DFT results

Task: estimate the rev-vdW-DF2 result for Ge2SSe3 [P-1].
Answer: conventional cell volume 276.5 Å³ and number of atoms in the cell 12

Q: What does PBEsol give for Zr3TiO8 [I-42m]?
A: The conventional cell volume is 262.2 Å³, the number of atoms in the cell is 24 and the volume per atom is 10.92 Å³.

Task: estimate the Stillinger-Weber (force field) result for CdHg3Te4 [P-43m].
Answer: conventional cell volume 270.2 Å³, number of formula units Z 1 and volume per atom 33.77 Å³

Q: What does MACE-MPA-0 (machine-learned potential) give for BaZnPb2 [I4/mmm]?
A: The conventional cell volume (16 atoms) is 499.5 Å³.

Q: What does MS2 give for zinc-blende gallium monoarsenide [F-43m]?
A: The conventional cell volume (Z = 4) is 183.9 Å³.

Q: What does r2SCAN+rVV10 give for Ti2WIn [P4/mmm]?
A: The conventional cell volume is 68.93 Å³ and the number of formula units Z is 1.

Task: estimate the r2SCAN result for SiO2 (silicon(IV) oxide) [I-42d].
Answer: conventional cell volume (Z = 4) 179.2 Å³ and volume per atom 14.93 Å³

Task: estimate the r2SCAN result for BeHg4S5 [I-4].
Answer: conventional cell volume 463.1 Å³ and number of formula units Z 2

Task: estimate the r2SCAN result for ZnCdP4 [Pc].
Answer: conventional cell volume 257.2 Å³ and number of atoms in the cell 12

Q: What does r2SCAN give for Cu5O2(PO4)2 [P-1]?
A: The conventional cell volume is 193.8 Å³ and the number of formula units Z is 1.

Task: estimate the r2SCAN+D3(BJ) result for AgCu2SbTe4 [I-42m].
Answer: conventional cell volume 463.1 Å³ and number of formula units Z 2

Q: What does r2SCAN+rVV10 give for Rb2ZnCrS4 [Fddd]?
A: The conventional cell volume (64 atoms) is 1722 Å³.

Q: What does r2SCAN give for SrAg6Al4Ge2O12 [C2/m]?
A: The conventional cell volume (50 atoms) is 621.5 Å³ and the volume per atom is 12.43 Å³.

Q: What does r2SCAN give for K8NbMo7O24 [Pm-3m]?
A: The conventional cell volume (40 atoms) is 484.8 Å³.

Task: estimate the HSE12s result for SrPdAg4 [P-6m2].
Answer: conventional cell volume (Z = 1) 129.2 Å³

Task: estimate the HISS result for CuGaSTe [I2_12_12_1].
Answer: conventional cell volume (Z = 4) 364.4 Å³ and volume per atom 22.77 Å³

Task: estimate the r2SCAN+rVV10 result for Rb2LiNp2S6 [C2/m].
Answer: conventional cell volume (22 atoms) 625.9 Å³

Task: estimate the PET-OMat-S (machine-learned potential) result for Y2Zn2Pb [P4/mbm].
Answer: conventional cell volume 236.6 Å³, number of atoms in the cell 10 and volume per atom 23.66 Å³

Task: estimate the rev-vdW-DF2 result for COSe [R3m].
Answer: conventional cell volume (hexagonal axes) 207.1 Å³ and number of atoms in the cell 9

Q: What does PBEsol give for rutile tin(IV) oxide [P4_2/mnm]?
A: The conventional cell volume is 73.28 Å³ and the number of formula units Z is 2.

Q: What does PBEsol give for TiMnAg6 [P4/mmm]?
A: The conventional cell volume (8 atoms) is 132.9 Å³.

Q: What does r2SCAN give for Na2AlRh2O6 [C2/m]?
A: The conventional cell volume (Z = 2) is 244.9 Å³ and the volume per atom is 11.13 Å³.

Task: estimate the r2SCAN result for HfTi3Bi2P2 [P3m1].
Answer: conventional cell volume 155.3 Å³ and number of formula units Z 1

Q: What does MACE-MPA-0 (machine-learned potential) give for SrSbP [P4/nmm]?
A: The conventional cell volume (6 atoms) is 177.2 Å³ and the volume per atom is 29.54 Å³.